Calculated properties

FeRhCu (space group I4mm) was studied in r²SCAN + spin-orbit coupling, where its orbital moments (spins along c, Cu) equals 0.006 μB.